According to r2SCAN, Ag2SiP2 (I-42d) has an average on-site IFC (Ag) of 53 N/m, an average on-site IFC (Si) of 235 N/m and an average on-site IFC (P) of 189 N/m.